Simulation summary

- TiIrPt2 (space group P4/mmm): r2SCAN mean Bader atomic volume of titanium 8.6 Å^3, mean Bader atomic volume of iridium 16.8 Å^3, mean Bader atomic volume of platinum 16.8 Å^3
- Fr2CuCrS4 (space group Fddd): r²SCAN+rVV10 mean Bader atomic volume of francium 41.5 Å^3, mean Bader atomic volume of copper 13.1 Å^3, mean Bader atomic volume of chromium 10.0 Å^3, mean Bader atomic volume of sulfur 31.8 Å^3
- SrPdO(PO4) (space group C2/c): r2SCAN mean Bader atomic volume of strontium 16.1 Å^3, mean Bader atomic volume of palladium 15.6 Å^3, mean Bader atomic volume of phosphorus 2.9 Å^3, mean Bader atomic volume of oxygen 13.9 Å^3
- Tl2TeOF4 (space group Cmcm): r²SCAN+rVV10 mean Bader atomic volume of thallium 27.4 Å^3, mean Bader atomic volume of tellurium 17.2 Å^3, mean Bader atomic volume of oxygen 15.4 Å^3, mean Bader atomic volume of fluorine 14.6 Å^3
- CaTcIrSi2 (space group I-4m2): r2SCAN mean Bader atomic volume of calcium 12.8 Å^3, mean Bader atomic volume of technetium 19.6 Å^3, mean Bader atomic volume of iridium 24.1 Å^3, mean Bader atomic volume of silicon 14.6 Å^3
- pyrite-type platinum diantimonide (space group Pa-3): r2SCAN mean Bader atomic volume of platinum 22.8 Å^3, mean Bader atomic volume of antimony 23.0 Å^3
- RhPd3As2 (space group Ibam): r2SCAN mean Bader atomic volume of rhodium 14.5 Å^3, mean Bader atomic volume of palladium 16.6 Å^3, mean Bader atomic volume of arsenic 15.3 Å^3
- Sc2ZrRh3 (space group P4/mmm): r2SCAN mean Bader atomic volume of scandium 10.3 Å^3, mean Bader atomic volume of zirconium 13.1 Å^3, mean Bader atomic volume of rhodium 22.8 Å^3
- Ag3ZrTe4 (space group P-43m): r²SCAN+rVV10 mean Bader atomic volume of silver 24.0 Å^3, mean Bader atomic volume of zirconium 16.0 Å^3, mean Bader atomic volume of tellurium 41.3 Å^3
- Cs2CaRuH6 (space group P-3m1): r2SCAN mean Bader atomic volume of cesium 41.4 Å^3, mean Bader atomic volume of calcium 16.1 Å^3, mean Bader atomic volume of ruthenium 18.4 Å^3, mean Bader atomic volume of hydrogen 13.2 Å^3
- MgAg5Au5 (space group P-1): r2SCAN mean Bader atomic volume of magnesium 5.6 Å^3, mean Bader atomic volume of silver 18.0 Å^3, mean Bader atomic volume of gold 20.9 Å^3
- HfNi2P2 (space group P-3m1): r2SCAN mean Bader atomic volume of hafnium 12.8 Å^3, mean Bader atomic volume of nickel 11.6 Å^3, mean Bader atomic volume of phosphorus 17.3 Å^3
- LuVF6 (space group C2/m): r²SCAN+U mean Bader atomic volume of lutetium 11.9 Å^3, mean Bader atomic volume of vanadium 7.8 Å^3, mean Bader atomic volume of fluorine 16.5 Å^3
- Sr2PdCuIn4 (space group Amm2): r2SCAN mean Bader atomic volume of strontium 20.3 Å^3, mean Bader atomic volume of palladium 24.6 Å^3, mean Bader atomic volume of copper 19.7 Å^3, mean Bader atomic volume of indium 28.2 Å^3
- CsPbGaSe3 (space group Cmcm): r²SCAN+rVV10 mean Bader atomic volume of cesium 39.2 Å^3, mean Bader atomic volume of lead 25.1 Å^3, mean Bader atomic volume of gallium 15.0 Å^3, mean Bader atomic volume of selenium 38.3 Å^3
- Pd6Au5Al (space group Cmmm): r2SCAN mean Bader atomic volume of palladium 16.0 Å^3, mean Bader atomic volume of gold 17.6 Å^3, mean Bader atomic volume of aluminum 6.9 Å^3